Computed values

Crystal; Space group; Theory; Result
triclinic Au₂BaF₁₂; P1; r2SCAN+rVV10; "first-neighbor distance r(Au–F) 1.87 Å; first-neighbor distance r(Ba–F) 2.73 Å"
orthorhombic MnCr₂V₂; Cmcm; r²SCAN; "first-neighbor distance r(V–Cr) 2.54 Å; nearest-neighbour spacing d(Cr–Cr) 2.55 Å; first-neighbor distance r(V–Mn) 2.55 Å"
monoclinic PaCe₂Sr₃N₆; C2/m; r²SCAN; "first-neighbor distance r(Pa–N) 2.35 Å; first-neighbor distance r(Ce–N) 2.49 Å; first-neighbor distance r(Sr–N) 2.70 Å"
tetragonal Ga₃RhSc₄; P4/mmm; r²SCAN; "first-neighbor distance r(Sc–Rh) 2.80 Å; first-neighbor distance r(Sc–Ga) 2.87 Å"